First-principles data

tetragonal Co2SrAs2 in I4/mmm by DFT (r2SCAN) -> formation energy from the elements -0.6 eV atom⁻¹
orthorhombic Ag3Mg3Sc4 in Pmm2 by DFT (r2SCAN) -> density 4.53 g/cm³, energy above the lowest-energy combination of other phases 19 meV/atom, E_coh per atom 3.14 eV atom⁻¹, density of states at the Fermi level 0.61 per eV per atom
rhombohedral Al3Ca(10-14) in R-3m by DFT (r2SCAN) -> workfunction 3.1 eV
Mg16TcAs7N24 in Pm by r²SCANh -> net magnetization 0.0 μB per atom
monoclinic Bi2Pt2Ba in P21/m by r²SCAN+rVV10 -> barium 5d density of states at the Fermi energy per eV per barium atom 0.44, platinum 5d density of states at the Fermi energy per eV per platinum atom 0.35, bismuth 6s density of states at the Fermi energy per eV per bismuth atom 0.045, bismuth 6p density of states at the Fermi energy per eV per bismuth atom 0.51
5H-AlCaSi in P-6m2 by DFT (r2SCAN) -> density 2.38 g/cm³, energy above the lowest-energy combination of other phases -3 meV/atom, E_coh per atom 3.90 eV atom⁻¹, density of states at the Fermi level 0.37 per eV per atom
rhombohedral Bi2TeS2 in R3m, hole-type charge carriers by r²SCAN with spin–orbit coupling (remark: The undoped crystal's own electrons and holes change the coefficient by 10 μV/K or more up to 10¹⁸ per cm³ at 300 K, up to 10¹⁹ at 600 K and up to 10²⁰ at 900 K, and the second set's often at heavier doping and lower temperature too. Those values, of which some even have their sign reversed, hang on the gap, and on giving electrons and holes the same relaxation time. r2SCAN usually makes a gap too narrow. HSE06 gives these bands a gap of 0.31 eV) -> maximum PF/τ at 300 K 9.7 ×10¹⁰ W/(m K² s), maximum PF/τ at 600 K 33 ×10¹⁰ W/(m K² s), maximum PF/τ at 900 K 62 ×10¹⁰ W/(m K² s)
Ru3Zn in P-6m2, -1% biaxial strain in the (10-10) plane by PET-OMat-S (machine-learned potential) -> lowest q = 0 optical phonon frequency ν_opt (minus sign if imaginary) 95.98 1/cm
monoclinic RbCs2BAs2 in C2/c by r²SCAN+rVV10 -> average QTAIM atomic volume of Cs 40.2 Å3, average QTAIM atomic volume of Rb 31.2 Å3, average QTAIM atomic volume of B 15.6 Å3, average QTAIM atomic volume of As 45.6 Å3
tetragonal Rh5Y4Ca in P4/mmm by DFT (r2SCAN) -> Re εr at 633 nm wavelength -5.3, dielectric loss factor ε″ at 633 nm wavelength 8.9
La3Ir4Sn13 in Pm-3n by DFT (r2SCAN) -> DOS at EF with SOC 0.35 per eV per atom
monoclinic AuZn2SbO6 in P2/m by r²SCAN+rVV10 -> formation energy from the elements -1.3 eV atom⁻¹
orthorhombic CuRb2Br2Cl2 in Cmce by r²SCAN+U+rVV10 -> antiferromagnetic ordering temperature 18 K, mean-field critical temperature 41 K, ΘCW 41 K, magnon bandwidth 42 meV [experiment: CuRb2Br2Cl2 (phase not stated): Néel temperature = 16.1 K (temperature-dependent magnetization)]
Sc2NiSi in Amm2 by DFT (r2SCAN) -> number of 3d electrons per scandium atom in filled states 1.8, EF-referenced center of mass of the occupied Sc 3d partial DOS -1.82 eV, number of 3d electrons per nickel atom in filled states 8.9, EF-referenced center of mass of the occupied Ni 3d partial DOS -2.04 eV, number of 3p electrons per silicon atom in filled states 3.4, EF-referenced center of mass of the occupied Si 3p partial DOS -2.77 eV
Y3Te2 in Pnma by r²SCAN+rVV10 -> formation energy from the elements -1.3 eV atom⁻¹
monoclinic MgH2Se2O8(011) in P21/c, top layer O (out of HO), then a half layer of O, Se, H, H (out of HO) and 2 O, from the bulk band edges by DFT (r2SCAN) -> surface ionization energy 9.0 eV
amorphous Y0.8Zn0.2O1.4 on GaN by r²SCAN with hybrid band edges (remark: a learned potential made the glass) -> valence-band offset ΔEv (hole barrier) 0.94 eV
hexagonal Pt2B in P63/mmc by DFT (r2SCAN) -> number of 5d electrons per platinum atom in filled states 8.9, EF-referenced center of mass of the occupied Pt 5d partial DOS -3.81 eV, number of 2p electrons per boron atom in filled states 2.4, EF-referenced center of mass of the occupied B 2p partial DOS -5.45 eV
cubic Ru3La5Ge2 in I213 by DFT (r2SCAN) -> volume 24 Å^3/atom
Ni3BrCl7 in Cm by r²SCAN+U+rVV10 -> bromine site moment 0.06 Bohr magnetons
t-zirconia, Pd_{i} defect, in the growth limit that most favours this defect by r²SCAN with HSE06 band edges (remark: further charges may be stable) -> E_f(q = +4, EF = E_VBM) -4.94 eV, E_f(q = +3, EF = E_VBM) -2.76 eV, E_f(q = +1, EF = E_VBM) 2.26 eV, E_f(q = 0, EF = E_VBM) 5.49 eV
tetragonal GaZr2 in I4/mcm, V_{Ga}^{×} defect, Ga-rich by DFT (r2SCAN) -> formation energy E_f 2.7 eV
tetragonal GaMg3Ba2Ge4 in P-4m2 by DFT (r2SCAN) -> ħω_p 4.31 eV, root-mean-square Fermi velocity 9.36 ×10⁵ m/s, ρ0λ product 28.4 ×10⁻¹⁶ Ω m², minimum plasma frequency 0.53 eV, highest plasma frequency ωp in any direction 5.27 eV, ρλ along the most favorable axis 19.1 ×10⁻¹⁶ Ω m²
monoclinic Ba2MnO6H6 in P21/c by r²SCAN+U -> √⟨u²⟩ per Cartesian component for Ba at 0 K 0.040 Å, √⟨u²⟩ per Cartesian component for Mn at 0 K 0.048 Å, √⟨u²⟩ per Cartesian component for O at 0 K 0.071 Å, √⟨u²⟩ per Cartesian component for H at 0 K 0.143 Å